{"formula": "SrRh2Ge4", "sg": "P6_3/mmc", "xc": "DFT (r2SCAN)", "unit cell volume [Å³]": 268.2, "number of atoms in the cell": 14, "volume per atom [Å³]": 19.16}
{"formula": "Ca4Au4AsP3", "sg": "Fmm2", "xc": "DFT-PBEsol", "unit cell volume (48 atoms) [Å³]": 1005}
{"formula": "Sn2S3Se", "sg": "R-3m", "xc": "DFT (r2SCAN)", "unit cell volume (hexagonal axes) [Å³]": 884.3, "number of formula units Z": 6}
{"formula": "Cs2Co2O5", "sg": "R-3m", "xc": "hybrid DFT (HSE06)", "unit cell volume (hexagonal axes, 27 atoms) [Å³]": 526.5}
{"formula": "In2GeS", "sg": "I-42d", "xc": "r2SCAN+SOC", "unit cell volume (16 atoms) [Å³]": 444.4}
{"formula": "V6SiC3", "sg": "P2_1/m", "xc": "DFT (r2SCAN)", "unit cell volume (Z = 2) [Å³]": 216.2}
{"formula": "Ba2LaTaO6", "sg": "C2/m", "xc": "PET-MAD-S 1.6 (machine-learned potential)", "unit cell volume (Z = 2) [Å³]": 323.1, "volume per atom [Å³]": 16.16}
{"formula": "SrC2", "sg": "C2/m", "xc": "PET-OMAD-S (machine-learned potential)", "unit cell volume [Å³]": 224.6, "number of atoms in the cell": 12}